Computed values

tetragonal Na₂HgTe₂ [I4/mmm, no. 139] by MACE-MPA-0 (machine-learned potential) → unit-cell volume 372.1 Å³, number of atoms in the cell 10
orthorhombic Ta₆AgPd₃ [Amm2, no. 38] by DFT-PBEsol → unit cell volume 331.3 Å³, number of formula units Z 2
monoclinic C₆H₄N₂O₁₀Zn [C2/c, no. 15] by r2SCAN+rVV10 → volume of the conventional unit cell (92 atoms) 884.1 Å³
cubic Pd₂ZnAl [Fm3̄m, no. 225] by DFT-PBEsol → unit cell volume 221.9 Å³, number of atoms in the cell 16
Ag3PO4 [C2/c] by DFT (r2SCAN) → unit-cell volume (32 atoms) 442.9 Å³
monoclinic Nb₂Te₂Se [C2/m, no. 12] by DFT (LDA) → volume of the unit cell (Z = 4) 433.4 Å³
FePtPdNi [Pmmm] by DFT-PBE → volume of the conventional unit cell (4 atoms) 54.76 Å³, volume per atom 13.69 Å³
BaSnO2S [P4/mmm] by DFT-PBE → conventional cell volume 92.44 Å³, number of formula units Z 1